## Sr4AlIrO8 (space group P21/c)
r2SCAN results
volume of the conventional unit cell: 798.0 Å³
number of formula units Z: 4